{"compound": "NaCl-type tin telluride", "system": "N on the Te site, 1 in 16", "method": "HSE", "calculated widest gap near the Fermi level [eV]": 0.261, "calculated gap between filled and empty levels [eV]": 0.000, "experiment": "undoped SnTe (NaCl type, Fm-3m): band gap 0.18 eV (300 K)"}